Computed values

G₀W₀@HSE06 with spin-orbit coupling run on PoSe3Sn4 in Pm-3m, start: HSE06 finished: energy margin of the topological classification (G0W0) = 0.15 eV